SnRu2Mn [Fm-3m, cubic]
functional: SevenNet-0 (machine-learned potential)
remark: not the ground state
unit-cell volume: 243.2 Å³
number of formula units Z: 4

Rb2InScS4 [P-3m1]
functional: r2SCAN0
unit-cell volume (8 atoms): 196.3 Å³

Sn2LiLu [P4/nmm, tetragonal]
functional: PBEsol
unit-cell volume: 175.8 Å³
number of atoms in the cell: 8

ZnReN3 [R3c]
functional: r2SCAN
unit-cell volume (hexagonal axes, Z = 6): 327.9 Å³
volume per atom: 10.93 Å³

MoAs2 [C2/m]
functional: mBEEF
unit-cell volume (Z = 4): 196.9 Å³

InZnPSe [R3m, rhombohedral]
functional: CAM-B3LYP
unit-cell volume (hexagonal axes): 294.7 Å³
number of atoms in the cell: 12

PbSnGe2Si8 [P1, triclinic]
functional: HSE06
unit-cell volume: 274.4 Å³
number of atoms in the cell: 12

Zn [R-3m, rhombohedral]
functional: PET-OMAD-S (machine-learned potential)
unit-cell volume (hexagonal axes, 3 atoms): 42.69 Å³
volume per atom: 14.23 Å³

InIrCa4 [F-43m, cubic]
functional: PBEsol
unit-cell volume (96 atoms): 2703 Å³

Ni8Sr8O23 [P6_3/mmc, hexagonal]
functional: r2SCAN+U
unit-cell volume (78 atoms): 950.8 Å³

Pb3SeTe2 [P-3m1]
functional: LDA
unit-cell volume (Z = 1): 181.8 Å³

Al3InEu [Imma, orthorhombic]
functional: PBE+U
unit-cell volume: 446.2 Å³
number of atoms in the cell: 20

Hf4CN [Cmmm]
functional: LDA
unit-cell volume: 181.4 Å³
number of formula units Z: 2

Ni3CoFe [Cm, monoclinic]
functional: HSE06
unit-cell volume: 114.2 Å³
number of formula units Z: 2

c-TiS2
functional: rSCAN
unit-cell volume: 938.7 Å³
number of formula units Z: 16
volume per atom: 19.56 Å³

Cu4TaMg [F-43m, cubic]
functional: r2SCAN+SOC
unit-cell volume (Z = 4): 325.1 Å³